DFT results

According to DFT (r2SCAN), orthorhombic Cu$_{4}$BaRaAs$_{4}$ (space group Cmmm) has a smallest eigenvalue of the plasma frequency tensor of 3.32 eV, an α$_{sol}$ (flat surface) of 49 %, a localised surface plasmon Q factor (−ε$_{1}$/ε$_{2}$) for 555 nm light of 0.00, an optical reflectance for 555 nm light of 27 % and a reflectance contrast between polarisations at 555 nm of 35 points. According to r2SCAN+rVV10, Nb4C2PCl2 (space group R3m) (wavelength: 633, thickness: 10) has a smallest eigenvalue of the plasma frequency tensor of 0.72 eV, an optical reflectance for 633 nm light of 53 %, a localised surface plasmon Q factor (−ε$_{1}$/ε$_{2}$) for 633 nm light of 0.00, a L* of 74, a CIELAB a* of 1 and a b* value of 12. According to DFT (r2SCAN), rhombohedral Cu$_{2}$NaS$_{2}$ (space group R$\bar{3}$m) has a smallest eigenvalue of the plasma frequency tensor of 0.31 eV, an α$_{sol}$ (flat surface) of 55 % and a plasma frequency anisotropy ω$_{p}$,mid/ω$_{p}$,max along the principal axes of 1. According to DFT-PBEsol, tetragonal AlAg$_{2}$Ti$_{2}$ (space group I4/mmm) (wavelength: 300, thickness: 10) has a smallest eigenvalue of the plasma frequency tensor of 2.71 eV, a plasma frequency anisotropy ω$_{p}$,mid/ω$_{p}$,max along the principal axes of 1, an optical reflectance for 300 nm light of 61 %, a localised surface plasmon Q factor (−ε$_{1}$/ε$_{2}$) for 300 nm light of 0.86, a L* of 84 and a CIELAB a* of -3. According to DFT (r2SCAN), MgPtIn2 (space group Fm-3m) has a smallest eigenvalue of the plasma frequency tensor of 6.03 eV, an α$_{sol}$ (flat surface) of 30 %, a localised surface plasmon Q factor (−ε$_{1}$/ε$_{2}$) for 633 nm light of 0.46 and an optical reflectance for 633 nm light of 66 %. At the DFT-PBEsol level, rhombohedral Ca$_{2}$N (dicalcium nitride) (space group R$\bar{3}$m) (wavelength: 633, thickness: 200) shows a smallest eigenvalue of the plasma frequency tensor of 0.95 eV, an optical transmission window width above the lowest-energy plasmon of 0.30 eV, an optical reflectance for 633 nm light of 21 %, a localised surface plasmon Q factor (−ε$_{1}$/ε$_{2}$) for 633 nm light of 0.00, a L* of 56 and a CIELAB a* of 1. At the DFT (r2SCAN) level, cubic Ti$_{3}$MgN$_{4}$ (space group Pm$\bar{3}$m) shows a smallest eigenvalue of the plasma frequency tensor of 5.62 eV, an α$_{sol}$ (flat surface) of 48 %, a localised surface plasmon Q factor (−ε$_{1}$/ε$_{2}$) for 633 nm light of 0.00, an optical reflectance for 633 nm light of 10 %, a luminous transmittance in daylight (10 nm film) of 70 % and a reflectance contrast between polarisations at 633 nm of 0 points. According to DFT-PBEsol, hexagonal TaTlSe$_{2}$ (space group P6$_{3}$/mmc) (wavelength: 633, thickness: 200) has a smallest eigenvalue of the plasma frequency tensor of 2.94 eV, a plasma frequency anisotropy ω$_{p}$,mid/ω$_{p}$,max along the principal axes of 1, an optical reflectance for 633 nm light of 34 %, a localised surface plasmon Q factor (−ε$_{1}$/ε$_{2}$) for 633 nm light of 0.00, a L* of 63 and a CIELAB a* of 1. According to DFT (r2SCAN), LiSnBi (space group F-43m) (wavelength: 250, thickness: 10) has a smallest eigenvalue of the plasma frequency tensor of 2.50 eV, a plasma frequency anisotropy ω$_{p}$,mid/ω$_{p}$,max along the principal axes of 1, an optical transmission window width above the lowest-energy plasmon of 0.23 eV, an optical reflectance for 250 nm light of 9 %, a localised surface plasmon Q factor (−ε$_{1}$/ε$_{2}$) for 250 nm light of 0.00 and a L* of 98. According to r2SCAN+rVV10, In9Ta4F24 (space group P-1) (wavelength: 633, thickness: 10) has a smallest eigenvalue of the plasma frequency tensor of 0.00 eV, a plasma frequency anisotropy ω$_{p}$,mid/ω$_{p}$,max along the principal axes of 0.59, an optical transmission window width above the lowest-energy plasmon of 0.17 eV, an optical reflectance for 633 nm light of 38 %, a localised surface plasmon Q factor (−ε$_{1}$/ε$_{2}$) for 633 nm light of 0.00 and a L* of 69. According to DFT (r2SCAN), tetragonal YSeS (space group P4/nmm) has a smallest eigenvalue of the plasma frequency tensor of 0.79 eV, an α$_{sol}$ (flat surface) of 43 % and a luminous transmittance in daylight (200 nm film) of 10 %. According to DFT-PBE, Zr2Cu (space group I4/mmm) (wavelength: 633, thickness: 10) has a smallest eigenvalue of the plasma frequency tensor of 3.59 eV, a lowest plasmon excitation energy of 14.56 eV, an optical reflectance for 633 nm light of 58 %, a localised surface plasmon Q factor (−ε$_{1}$/ε$_{2}$) for 633 nm light of 0.00, a L* of 84 and a CIELAB a* of -6. According to DFT-PBEsol, tetragonal In$_{2}$Pd$_{2}$Ba (space group P4/nmm) (wavelength: 532, thickness: 10) has a smallest eigenvalue of the plasma frequency tensor of 3.12 eV, an optical reflectance for 532 nm light of 61 %, a localised surface plasmon Q factor (−ε$_{1}$/ε$_{2}$) for 532 nm light of 0.94, a L* of 83, a CIELAB a* of 0.00 and a b* value of 20. According to DFT-PBEsol, cubic RhSi (rhodium silicide) (space group Pm$\bar{3}$m) (wavelength: 633, thickness: 10) has a smallest eigenvalue of the plasma frequency tensor of 6.90 eV, an optical reflectance for 633 nm light of 50 %, a localised surface plasmon Q factor (−ε$_{1}$/ε$_{2}$) for 633 nm light of 0.25, a L* of 72, a CIELAB a* of 3 and a b* value of 5. According to DFT (r2SCAN), rhombohedral HfLuN$_{2}$ (space group R$\bar{3}$m) has a smallest eigenvalue of the plasma frequency tensor of 6.64 eV, an α$_{sol}$ (flat surface) of 25 %, a localised surface plasmon Q factor (−ε$_{1}$/ε$_{2}$) for 633 nm light of 5.11, an optical reflectance for 633 nm light of 87 %, a luminous transmittance in daylight (10 nm film) of 87 % and a reflectance contrast between polarisations at 633 nm of 4 points. According to r2SCAN+rVV10, rhombohedral Cu$_{4}$KAs$_{2}$ (space group R$\bar{3}$m) (wavelength: 633, thickness: 10) has a smallest eigenvalue of the plasma frequency tensor of 0.42 eV, an optical transmission window width above the lowest-energy plasmon of 0.00 eV, an optical reflectance for 633 nm light of 38 %, a localised surface plasmon Q factor (−ε$_{1}$/ε$_{2}$) for 633 nm light of 0.00, a L* of 69 and a CIELAB a* of -4. At the DFT-PBEsol level, orthorhombic AlSc$_{2}$Si$_{2}$ (space group Immm) (wavelength: 633, thickness: 10) shows a smallest eigenvalue of the plasma frequency tensor of 3.01 eV, an optical reflectance for 633 nm light of 54 %, a localised surface plasmon Q factor (−ε$_{1}$/ε$_{2}$) for 633 nm light of 0.00, a L* of 77, a CIELAB a* of 2 and a b* value of 2. At the r2SCAN+rVV10 level, trigonal Lu$_{3}$H$_{4}$Br$_{2}$ (space group P$\bar{3}$m1) shows a smallest eigenvalue of the plasma frequency tensor of 0.44 eV, an α$_{sol}$ (flat surface) of 66 %, a localised surface plasmon Q factor (−ε$_{1}$/ε$_{2}$) for 633 nm light of 0.00, an optical reflectance for 633 nm light of 37 % and a light transmittance τ$_{v}$ for a 10-nm-thick layer of 41 %. At the DFT (r2SCAN) level, hexagonal PtBa$_{2}$K$_{2}$ (space group P6$_{3}$/mmc) (wavelength: 633, thickness: 10) shows a smallest eigenvalue of the plasma frequency tensor of 2.21 eV, an optical transmission window width above the lowest-energy plasmon of 0.00 eV, an optical reflectance for 633 nm light of 52 %, a localised surface plasmon Q factor (−ε$_{1}$/ε$_{2}$) for 633 nm light of 1.12, a L* of 57 and a CIELAB a* of 32. According to DFT-PBEsol, Dy5ZrS8 (space group Immm) (wavelength: 555, thickness: 200) has a smallest eigenvalue of the plasma frequency tensor of 3.52 eV, a plasma frequency anisotropy ω$_{p}$,mid/ω$_{p}$,max along the principal axes of 0.87, an optical transmission window width above the lowest-energy plasmon of 0.69 eV, an optical reflectance for 555 nm light of 15 %, a localised surface plasmon Q factor (−ε$_{1}$/ε$_{2}$) for 555 nm light of 0.00 and a L* of 46. According to DFT (r2SCAN), tetragonal In$_{4}$Tl$_{4}$IrAc$_{2}$ (space group P4/mmm) (wavelength: 633, thickness: 10) has a smallest eigenvalue of the plasma frequency tensor of 2.74 eV, an optical reflectance for 633 nm light of 70 %, a localised surface plasmon Q factor (−ε$_{1}$/ε$_{2}$) for 633 nm light of 0.68, a L* of 85, a CIELAB a* of 1 and a b* value of 8. At the r2SCAN+rVV10 level, rock-salt thorium monoselenide shows a smallest eigenvalue of the plasma frequency tensor of 5.47 eV, an α$_{sol}$ (flat surface) of 31 %, a localised surface plasmon Q factor (−ε$_{1}$/ε$_{2}$) for 633 nm light of 1.36, an optical reflectance for 633 nm light of 65 %, a luminous transmittance in daylight (200 nm film) of 0.0 % and a reflectance contrast between polarisations at 633 nm of 0 points. At the DFT-PBEsol level, tetragonal Ti$_{5}$Hf$_{2}$ScN$_{8}$ (space group I4/mmm) (wavelength: 633, thickness: 10) shows a smallest eigenvalue of the plasma frequency tensor of 6.37 eV, a plasma frequency anisotropy ω$_{p}$,mid/ω$_{p}$,max along the principal axes of 1, an optical transmission window width above the lowest-energy plasmon of 0.00 eV, an optical reflectance for 633 nm light of 80 %, a localised surface plasmon Q factor (−ε$_{1}$/ε$_{2}$) for 633 nm light of 2.79 and a L* of 80. According to r2SCAN+rVV10, Ba2NbO2F4 (space group I4/mmm) has a smallest eigenvalue of the plasma frequency tensor of 0.03 eV, an α$_{sol}$ (flat surface) of 69 %, a localised surface plasmon Q factor (−ε$_{1}$/ε$_{2}$) for 633 nm light of 0.00, an optical reflectance for 633 nm light of 3 % and a luminous transmittance in daylight (10 nm film) of 99 %. At the DFT (r2SCAN) level, Na2Sr2Hg (space group P4/nmm) shows a smallest eigenvalue of the plasma frequency tensor of 3.54 eV, an α$_{sol}$ (flat surface) of 24 %, a localised surface plasmon Q factor (−ε$_{1}$/ε$_{2}$) for 633 nm light of 1.96, an optical reflectance for 633 nm light of 77 %, a luminous transmittance in daylight (10 nm film) of 65 % and a reflectance contrast between polarisations at 633 nm of 2 points. According to DFT-PBE, hexagonal Mg$_{5}$B (space group P6/mmm) (wavelength: 250, thickness: 10) has a smallest eigenvalue of the plasma frequency tensor of 5.03 eV, an optical reflectance for 250 nm light of 78 %, a localised surface plasmon Q factor (−ε$_{1}$/ε$_{2}$) for 250 nm light of 3.17, a L* of 91, a CIELAB a* of 1 and a b* value of 1. According to r2SCAN+rVV10, orthorhombic Zn$_{3}$F$_{7}$ (space group Cmmm) has a smallest eigenvalue of the plasma frequency tensor of 0.43 eV, an α$_{sol}$ (flat surface) of 67 %, a localised surface plasmon Q factor (−ε$_{1}$/ε$_{2}$) for 633 nm light of 0.00 and an optical reflectance for 633 nm light of 24 %. At the DFT-PBE level, hexagonal Ru$_{3}$Hf$_{2}$Si (space group P6$_{3}$/mmc) (wavelength: 450, thickness: 10) shows a smallest eigenvalue of the plasma frequency tensor of 2.17 eV, an optical reflectance for 450 nm light of 57 %, a localised surface plasmon Q factor (−ε$_{1}$/ε$_{2}$) for 450 nm light of 0.18, a L* of 82, a CIELAB a* of 0.00 and a b* value of 3. According to DFT-PBEsol, cubic Rh$_{8}$TiHf$_{3}$Mg$_{4}$ (space group Pm$\bar{3}$m) (wavelength: 633, thickness: 10) has a smallest eigenvalue of the plasma frequency tensor of 2.89 eV, a plasma frequency anisotropy ω$_{p}$,mid/ω$_{p}$,max along the principal axes of 1, an optical reflectance for 633 nm light of 45 %, a localised surface plasmon Q factor (−ε$_{1}$/ε$_{2}$) for 633 nm light of 0.24, a L* of 69 and a CIELAB a* of -2. According to DFT-PBE, rhombohedral ZnCu$_{3}$Mg$_{2}$ (space group R$\bar{3}$m) (wavelength: 633, thickness: 10) has a smallest eigenvalue of the plasma frequency tensor of 7.18 eV, an optical reflectance for 633 nm light of 77 %, a localised surface plasmon Q factor (−ε$_{1}$/ε$_{2}$) for 633 nm light of 1.48, a L* of 87, a CIELAB a* of 3 and a b* value of 11. According to DFT (r2SCAN), rhombohedral Th$_{2}$SiP (space group R$\bar{3}$m) has a smallest eigenvalue of the plasma frequency tensor of 4.00 eV, an α$_{sol}$ (flat surface) of 57 %, a localised surface plasmon Q factor (−ε$_{1}$/ε$_{2}$) for 633 nm light of 0.00, an optical reflectance for 633 nm light of 39 %, a luminous transmittance in daylight (10 nm film) of 37 % and a reflectance contrast between polarisations at 633 nm of 1 points. According to r2SCAN+rVV10, orthorhombic PdCl$_{3}$ (palladium trichloride) (space group Immm) has a smallest eigenvalue of the plasma frequency tensor of 0.72 eV, an α$_{sol}$ (flat surface) of 52 %, a localised surface plasmon Q factor (−ε$_{1}$/ε$_{2}$) for 633 nm light of 0.05, an optical reflectance for 633 nm light of 51 % and a light transmittance τ$_{v}$ for a 10-nm-thick layer of 73 %.